DFT results

[HSE06 + spin-orbit coupling] KCaP3O9 in P-6c2, holes: Seebeck coefficient α for a doping density of 1e+18/cm³ at 600 K = 769 μV/K, Seebeck coefficient α for a doping density of 1e+19/cm³ at 600 K = 571 μV/K, Seebeck coefficient α for a doping density of 1e+20/cm³ at 600 K = 372 μV/K, Seebeck coefficient α for a doping density of 1e+21/cm³ at 600 K = 172 μV/K
[HSE] Ba3AlO4F in No. 62: theoretical Eg (direct) = 5.82 eV, theoretical SOC-corrected band gap = 5.76 eV
[vdW-DF-C09] MgGe2I6 in No. 12: formation energy = -1.2 eV/atom
[r²SCAN] LiPtBe4 in No. 216: g(EF) = 0.29 per eV per atom
[r2SCAN+rVV10] PtTe/1L GaS contact: Wad (unrelaxed) = 0.259 J/m2, sheet-to-surface distance = 3.51 Å, contact work function = 4.78 eV, change in E_vac after adding the 2D layer = -0.0720 eV
[r²SCAN] LaRh3Cu2 in P6/mmm: ε″ (interband, 3 eV) = 12, ε″ (interband, 5 eV) = 6.7
[r2SCAN with HSE06 band edges] Bi2Mo3O12 in No. 14, Bi_i center, growth conditions most conducive to defect formation (remark: further charges may be stable): ΔEf(q = +3) with the Fermi energy at the VBM = -6.33 eV, ΔEf(q = +2) with the Fermi energy at the VBM = -3.63 eV, ΔEf(q = +1) with the Fermi energy at the VBM = -0.31 eV
[PET-OMAD-S (machine-learned potential)] MgZn5S3Te3 in No. 156: formation energy = -0.6 eV/atom
[r²SCAN] Bi2TeO6 in No. 41: mean atomic volume = 13 Å³/atom
[r²SCAN] SrRh2As2 in No. 129: worst-axis resistivity scaling figure of merit ρ0 × λ = 44.7 ×10⁻¹⁶ Ω m², transport spin polarisation = 5 %
[PBEsol+DMFT] MgNi2Al in No. 123: largest long-lived d-shell local moment in the paramagnetic state = 0.070 μB, maximum equal-time d-shell moment = 0.906 μB, quasiparticle mass enhancement factor m*/mb = 1.212
[r2SCAN+rVV10, with independent particles] TaSe5 in No. 63: thin-film extinction coefficient (k) at λ = 365 nm = 1.15, optical constant n of the film at a wavelength of 365 nm = 2.78